DFT results

According to MS-PBEl, InGaSbAs in Pmm2 (remark: doubtful: it includes the strain energy of another functional's geometry) has a formation energy of -0.17 eV/atom.
According to r2SCAN+rVV10 with HSE06 band edges, the K_i defect in K4ZnAs2 in R-3m has a transition level above valence band (+1/0) of 1.37 eV and a transition level below conduction band (+1/0) of 0.06 eV.
According to r²SCAN, Sc5GeSe5 in C2/m has a width of the clear window above the lowest plasmon of 0.16 eV, a width of the hyperbolic range of photon energy of 0.00 eV, a chroma C* of 2, a lightness L* of 63, a redness a* of 0.00 and a yellowness b* of -2.
According to r²SCAN, Ti3Fe4As4 in Pm has a formation energy of -0.56 eV/atom.
At the HSE06 level, tetragonal double perovskite Sr2GaSbO6 shows an electronic permittivity of 3.79, a refractive index of 1.95, a birefringence of 0.008, a reflectance below the gap of 0.103 and an electronic polarisability of 14.0 Å³ per formula unit.
At the r2SCAN+rVV10 level, the (100) surface of FePtNi2 in I-4m2 (5.4 Å thick film) shows a magnetic moment of 1.33 μB/atom.
At the r2SCAN+rVV10 level, CuCdBr4 in P2_1/c shows a volume of 26.5 Å³/atom.
According to r²SCAN, Ca2Ir3Al9 in Cmcm has a magnetic moment of 0.00 μB/atom.
According to PBEsol, VIr3 in Pm-3m (at 9 GPa) has a lowest optical phonon at the zone centre (negative if imaginary) of 132.0 cm⁻¹.
In experiments on TlPF6 (cubic, Fm-3m), the density is 4.6 g/cm³. According to r²SCAN, TlPF6 in R-3 has an energy above hull of 0.0 meV/atom, a cohesive energy of 4.05 eV/atom, a density of 5.04 g/cm³ and a formation energy with spin-orbit coupling of -2.681 eV/atom.
At the r²SCAN level, Ca3Cu6Zn2 in Im-3m shows an electrons outside the atoms per formula unit of 0.27.
At the r2SCAN+U level, ZnNiFeF6 in P42nm shows a Curie temperature of 15 K, a mean field temperature of 32 K, a Curie Weiss temperature of -28 K, a magnon bandwidth of 8.0 meV, a spin wave stiffness of 19 meV Å² and an exchange stiffness of 0.14 pJ/m.
At the PBEsol level, Mg3Ca in P6_3/mmc (cell parameters taken from Mg3Y) shows a resistivity from phonons at 300 K (in the basal plane) of 10.66 μΩ cm, a resistivity from phonons at 300 K (along c) of 14.35 μΩ cm, an electron-phonon coupling constant λ of 0.269 and an electrons' mean free path at 300 K of 11.58 nm.
At the r2SCAN shifted to the HSE06 gap level, Li2TlAlO4 in I-42m shows an onset of direct absorption at 1 per μm of 3.11 eV, a theoretical onset above band gap of 0.17 eV, an onset of direct absorption at 10 per μm of 3.87 eV, a direct absorption at 589 nm of 0.00 per μm and an efficiency of an ideal solar cell 0.5 μm thick by direct absorption of 3.2 %.
At the r2SCAN+rVV10 level, La6SnAs2Se3 in C2/m shows an absorption of a small sphere in water (400 to 700 nm) of 13 μm²/μm³ and an absorption of a small sphere in water (700 to 1350 nm) of 12 μm²/μm³.
At the r²SCAN level, KYCu2O4 in P4/mmm (at T = 300 K) shows a median free path (heat carriers) of 20 nm, a median speed (heat carriers) of 3.6 km/s and a median lifetime (heat carriers) of 6.2 ps.
At the r²SCAN level, the neutral Vac_Cl defect in Dy(SeO3)Cl in Pnma (Cl-rich chemical potentials) shows a formation energy of 4.86 eV.
According to r²SCAN, Ca3Ga4Al4 in Immm has a states at the Fermi level per eV per atom of its element (Ca 3d) of 0.25, a states at the Fermi level per eV per atom of its element (Ga 4s) of 0.050, a states at the Fermi level per eV per atom of its element (Ga 4p) of 0.19 and a states at the Fermi level per eV per atom of its element (Al 3p) of 0.14.
According to r2SCAN+U+rVV10, TlCdFe2Cl8 in P1 has a hole mass (at 2° from [1−10]) of 6.2 m_e.
In experiments on LiGeTe2 (triclinic), the density is 4.9 g/cm³ (X-ray density). At the r²SCAN level, LiGeTe2 in P-1 shows a density of 4.74 g/cm³, an energy above competing phases of -14 meV/atom and a cohesive energy of 3.00 eV/atom.
At the r²SCAN level, pyrochlore Nd2Tc2O7 shows a shear modulus of 94.1 GPa, a Young's modulus of 244 GPa, a Poisson ratio of 0.29, a density of 6.94 g/cm³, a hydrostatic bulk modulus of 197 GPa and a universal anisotropy index of 0.08.
At the r²SCAN level, Ti10Si3As3 in P-62m shows a states at the Fermi level per eV per atom of its element (Ti 3d) of 0.96, a states at the Fermi level per eV per atom of its element (Si 3p) of 0.065, a states at the Fermi level per eV per atom of its element (As 4s) of 0.009 and a states at the Fermi level per eV per atom of its element (As 4p) of 0.052.
At the r²SCAN level, HfTi3C2Sb2 in P3m1 shows a states at Fermi level with spin-orbit coupling of 0.63 per eV per atom.
At the r²SCAN level, NiPd3Se4 in P42/m shows a mean Bader charge (Ni) of 0.43 e, a mean Bader charge (Pd) of 0.20 e and a mean Bader charge (Se) of -0.26 e.